Computed values

monoclinic Al1 C1 Si1 Y2 in P21/m
functional: r²SCAN
CIELAB lightness: 72
a* value: 0.00
CIELAB yellow-blue coordinate b*: 0.00
metric chroma C*ab: 1

trigonal Pb1 Se6 Sr5 in P-31m
functional: r²SCAN
calculated energy band gap: 2.71 eV

K2SiF6(110) grown on Cu3VS4(110)
functional: r2SCAN+rVV10 with HSE06 band edges
VBO (K2SiF6 − Cu3VS4): -5.50 eV
CBO (K2SiF6 − Cu3VS4): 2.70 eV

Zn2Ta2O7 in C2/m, holes
functional: HSE06 + SOC
peak thermoelectric power factor per relaxation time at 300 K: 16 ×10¹⁰ W/(m K² s)
peak thermoelectric power factor per relaxation time at 600 K: 32 ×10¹⁰ W/(m K² s)
peak thermoelectric power factor per relaxation time at 900 K: 40 ×10¹⁰ W/(m K² s)

Cu2InAlS3Se in P1
functional: GGA-PBEsol
remark: doubtful
average high-frequency dielectric constant: 8.927
long-wavelength index of refraction (isotropic average): 2.988

cubic GeTe, temperature: 400
functional: PET-MAD, by heating in classical dynamics
onset temperature of the first change in average crystal symmetry in MD heating runs using a universal machine-learning potential: 138 K

monoclinic Cd1 Mg2 Se3 in Cc
functional: GW (G₀W₀@r2SCAN)
calculated energy band gap: 3.55 eV

ZrSi2/Ge(111) interface
functional: r²SCAN
interfacial energy γ: 0.73 J/m²